Calculated properties

VCu3Se2S2 (Cmm2, #35) by r2SCAN meta-GGA -> volume of the unit cell (Z = 2) 328.8 Å³
AlBN2 (P-6m2) by rev-vdW-DF2 -> volume of the unit cell (4 atoms) 45.46 Å³
PbSi5C5Sn (P3m1, #156) by DFT (PBEsol) -> volume of the unit cell (Z = 1) 166.8 Å³
NiBaRbF7 (Cc, #9) by r²SCAN+U -> volume of the unit cell (Z = 4) 618.8 Å³
WCuNi6 (P4/mmm) by PET-OMat-S (machine-learned potential) -> volume of the unit cell (Z = 1) 91.53 Å³
D023 InPd3 by OFR2 -> volume of the unit cell (16 atoms) 251.3 Å³
Ti3Cu4O8 (R-3m, #166) by r2SCAN meta-GGA -> volume of the unit cell (hexagonal axes) 528.3 Å³, number of formula units Z 3
C1b AgMgAs by DFT (PBEsol) -> volume of the unit cell 242.9 Å³, number of formula units Z 4
Pt2AuAg8 (C2/m) by r2SCAN meta-GGA -> volume of the unit cell 370.3 Å³, number of atoms in the cell 22
Ga2CuAu4Y (P4/mmm, #123) by r2SCAN meta-GGA -> volume of the unit cell 142.1 Å³, number of formula units Z 1, volume per atom 17.77 Å³
Sc2PtS4 (P4/ncc, #130) by r²SCAN+rVV10 -> volume of the unit cell (28 atoms) 555.8 Å³, volume per atom 19.85 Å³
PtRuCa2N (P4/mmm, #123) by r2SCAN meta-GGA -> volume of the unit cell 89.35 Å³, number of atoms in the cell 5